Calculated properties

Q: What does r²SCAN give for Hf₄SnC₂P (space group P6̄m2)?
A: The elastic constant C11 is 310 GPa, the elastic constant C12 is 80.4 GPa, the elastic constant C13 is 96.0 GPa, the elastic constant C33 is 324 GPa and the elastic constant C44 is 121 GPa.

Task: estimate the r²SCAN result for Zr2Co (space group Cmcm).
Answer: Zr 4d PDOS at E_F (states/eV/Zr atom) 0.76 and Co 3d PDOS at E_F (states/eV/Co atom) 0.55

Q: What does r²SCAN give for Sn₂IF₃ (space group C222₁)?
A: The NLO coefficient d_powder is 0.25 pm/V, the max. d_SHG (all polarizations parallel) is 0.35 pm/V and the nonlinear optical Miller delta δ_M is 0.006 pm/V.

Q: What does DFT-LDA give for ScHfTi₂O₄ (space group P2/m) (remark: doubtful: it includes the strain energy of another functional's geometry)?
A: The E_f is -2.83 eV per atom.

Q: What does r²SCAN give for SrLa₂PtO₆ (space group P2₁/c)?
A: The ratio of bulk modulus to shear modulus is 3.12, the longitudinal elastic wave velocity (v_l) is 5.16 km/s, the transverse wave speed c_T is 2.45 km/s, the average acoustic velocity is 2.75 km/s, the θ_Debye is 335 K and the minimum lattice thermal conductivity is 0.93 W m⁻¹ K⁻¹.

Task: estimate the r2SCAN+rVV10 result for Sr₂YGaTe₅(010) surface (space group Cmc2₁) (outermost layer YTe, subsurface Te).
Answer: energy of occupied surface states above the valence band maximum 0.27 eV and half the trace of the surface stress tensor (tensile positive) 0.5 N/m

Task: estimate the r2SCAN with HSE06 band edges result for V_{C} in CaC₂ (space group I4/mmm) (in the growth that favours it most).
Answer: formation energy (charge +1, Fermi level at VBM) 1.25 eV, formation energy (charge 0, Fermi level at VBM) 2.92 eV and formation energy (charge -2, Fermi level at VBM) 9.00 eV

Q: What does r²SCAN give for CeYCu₂O₂Te₂ (space group P4mm)?
A: The E_f is -2.01 eV per atom.

Q: What does r2SCAN+rVV10 give for Hg₄MnTe₅ (space group I4̄)?
A: The effective mass of electrons in the (001) plane is 0.047 m0 and the c-axis electron effective mass is 0.049 m0.

Q: What does TASK give for chalcopyrite CuAlTe₂ (-2.4% biaxial strain in the (001) plane)?
A: The calculated band gap is 2.25 eV.
Measurements on unstrained CuAlTe2 (I-42d) find a band gap of 2.06 eV.

Task: estimate the r2SCAN+U+rVV10 result for Mn₂PtBr₈ (space group C2/m).
Answer: E_f -0.75 eV per atom

Q: What does r²SCAN give for NdCoGe₂ (space group Cmcm)?
A: The elastic constant C44 is 63.8 GPa, the elastic constant C55 is 48.6 GPa and the elastic constant C66 is 57.9 GPa.

Task: estimate the r²SCAN result for the (11-1) surface of Cu2ScO4 (space group C2/c) (ending in O over ScO, from the bulk band edges).
Answer: surface ionization potential 5.52 eV

Task: estimate the r2SCAN shifted to the HSE06 gap result for Ba2CaB6O12 (space group R-3c).
Answer: real part of the refractive index at 589 nm with the electric field perpendicular to c 1.69 and index of refraction for c-polarized light (589 nm) 1.60

Q: What does r2SCAN+U give for Fe₃CrV₂(PO₄)₆ (space group P1)?
A: The number of 3p electrons per phosphorus atom in filled states is 1.0, the barycentre of the filled part of the P 3p band referenced to the valence band edge E_v is -5.86 eV, the number of 2p electrons per oxygen atom in filled states is 5.1 and the barycentre of the filled part of the O 2p band referenced to the valence band edge E_v is -3.66 eV.

Task: estimate the r2SCAN+rVV10 result for ordered TiMoS₀.₅Se₃.₅ (space group P3m1).
Answer: calculated band gap 0.00 eV

Q: What does r²SCAN give for Hf5N4 (space group R-3m)?
A: The average volume per atom is 12.8 A^3/atom.

Task: estimate the r2SCAN+rVV10 result for P63/mmc K3Sb(0001) on Fd-3m Ge(111).
Answer: ideal work of separation (W_sep) 0.804 J/m2, d_min (film–substrate) 2.64 angstrom and potential step due to the interface dipole -2.65 eV

Task: estimate the r²SCAN result for CoIrSe₆ (space group P1̄).
Answer: Co 3d PDOS at E_F (states/eV/Co atom) 0.098, Ir 5d PDOS at E_F (states/eV/Ir atom) 0.076 and Se 4p PDOS at E_F (states/eV/Se atom) 0.059

Task: estimate the r²SCAN result for Cr₂IrAl₂B₂ (space group Cmmm).
Answer: dip position in the reflection spectrum 600 nm and dip reflectivity R_dip 46 %

Task: estimate the r2SCAN+U result for Ag2MgNiF6 (space group Fm-3m).
Answer: mean Bader basin volume V_Bader of Ag 18.4 Å^3, mean Bader basin volume V_Bader of Mg 4.2 Å^3, mean Bader basin volume V_Bader of Ni 8.1 Å^3 and mean Bader basin volume V_Bader of F 12.1 Å^3

Q: What does r2SCAN with HSE06 band edges give for B_{Si} in spinel Si₃N₄ (site 8a at 0.12 0.12 0.12)?
A: The acceptor ionization energy (0/-) is 0.68 eV and the acceptor level (0/-) below E_c is 4.07 eV.

Task: estimate the r²SCAN result for NiPtO₃ (space group R3̄) (remark: doubtful).
Answer: hole effective mass m_h* harmonically averaged over directions 3.099 m0

Task: estimate the r2SCAN+rVV10 result for Fr2CaBr2Cl2 (space group I4/mmm).
Answer: V_zz at the Br nucleus 4.07 ×10²¹ V/m², quadrupole asymmetry parameter for bromine 0.00, Br quadrupolar coupling constant C_Q (absolute value) 30.4 MHz, maximum bromine nuclear quadrupole resonance (NQR) frequency 15.2 MHz, V_zz at the Cl nucleus 3.53 ×10²¹ V/m² and quadrupole asymmetry parameter for chlorine 0.19